DFT results

Na2SrPbS4 (I-42m)
functional: PBEsol
unit-cell volume: 407.3 Å³
number of formula units Z: 2

Li2BiNbO6 (R-3)
functional: SevenNet-l3i5 (machine-learned potential)
volume of the conventional unit cell (hexagonal axes): 352.0 Å³
number of atoms in the cell: 30

HfZr3S8 (R-3m)
functional: MACE-MPA-0 (machine-learned potential)
conventional cell volume (hexagonal axes): 664.4 Å³
number of atoms in the cell: 36

YScInN3 (I4mm)
functional: PBEsol
cell volume V (Z = 2): 153.3 Å³

C11b WSi2
functional: MACE-MPA-0 (machine-learned potential)
volume of the conventional unit cell (6 atoms): 81.06 Å³

BaGaBi2 (I4/mmm)
functional: r2SCAN+rVV10
cell volume V: 523.5 Å³
number of formula units Z: 4

CaIr2O5 (Cmcm)
functional: r2SCAN
unit-cell volume: 380.2 Å³
number of atoms in the cell: 32
volume per atom: 11.88 Å³

beta-Ge3N4 (P63/m)
functional: PBE
unit cell volume: 180.1 Å³
number of atoms in the cell: 14
volume per atom: 12.86 Å³

Mg2GaAl3O8 (Cm)
functional: MACE-MPA-0 (machine-learned potential)
unit cell volume: 289.4 Å³
number of atoms in the cell: 28

RbKLu2S4 (C2/m)
functional: PBE
unit cell volume: 414.2 Å³
number of formula units Z: 2

Sc2Mn12GaGe11 (P-6m2)
functional: r2SCAN
cell volume: 370.0 Å³
number of atoms in the cell: 26

CsTlI2 (R3m)
functional: SG4
conventional cell volume (hexagonal axes, 12 atoms): 580.8 Å³

CaPd2Sn (P4/mmm)
functional: LDA
unit cell volume: 72.11 Å³
number of formula units Z: 1

orthorhombic Ba2In2O5
functional: MACE-MPA-0 (machine-learned potential)
cell volume: 640.5 Å³
number of atoms in the cell: 36
volume per atom: 17.79 Å³

cubic perovskite BaMoO3 (Pm-3m)
functional: TM
conventional cell volume: 66.17 Å³
number of formula units Z: 1
volume per atom: 13.23 Å³

cubic perovskite RbMgF3 (Pm-3m)
functional: PBEsol
unit cell volume: 67.08 Å³
number of atoms in the cell: 5

SC16 GaAs
functional: PBE
volume of the conventional unit cell (16 atoms): 353.4 Å³

Ti4ZrMo3C4 (R3m)
functional: r2SCAN+SOC
unit cell volume (hexagonal axes): 477.8 Å³
number of formula units Z: 3
volume per atom: 13.27 Å³

Y3Mg3CuZnAl (P-6)
functional: r2SCAN
conventional cell volume (9 atoms): 203.0 Å³

Tl3InP2As2 (C2)
functional: PET-OMAD-S (machine-learned potential)
unit-cell volume (Z = 2): 451.5 Å³
volume per atom: 28.22 Å³

Ta4AlGe (I422)
functional: r2SCAN
conventional cell volume (Z = 2): 202.1 Å³

V2Mn3Ge3 (P63/mcm)
functional: r2SCAN
cell volume: 232.8 Å³
number of atoms in the cell: 16
volume per atom: 14.55 Å³

Cs2RbK3At6 (Cm)
functional: HSE06
unit cell volume (24 atoms): 1315 Å³

HgZnO2 (P3m1)
functional: MACE-MPA-0 (machine-learned potential)
cell volume V: 60.55 Å³
number of atoms in the cell: 4

HfZr4N (C2/c)
functional: r2SCAN
cell volume: 478.3 Å³
number of formula units Z: 4
volume per atom: 19.93 Å³

Rb2LiYI6 (Fm-3m)
functional: r2SCAN
conventional cell volume: 1702 Å³
number of formula units Z: 4

Sc3TiTa4C8 (R-3m)
functional: r2SCAN
volume of the unit cell (hexagonal axes, Z = 3): 547.7 Å³

In4Ga4N3As5 (P3m1)
functional: MACE-MPA-0 (machine-learned potential)
unit cell volume: 348.2 Å³
number of formula units Z: 1

HfPtSi (Pnma)
functional: PET-MAD-S 1.6 (machine-learned potential)
cell volume V: 192.0 Å³
number of atoms in the cell: 12

PtAg (P-6m2)
functional: EAM (force field)
unit-cell volume (2 atoms): 30.95 Å³

C12H4I4O2S4 (P-1)
functional: LDA
cell volume: 395.9 Å³
number of atoms in the cell: 26
volume per atom: 15.23 Å³

Ge4SnS3Te2 (R3m)
functional: r2SCAN+rVV10
volume of the conventional unit cell (hexagonal axes): 717.0 Å³
number of formula units Z: 3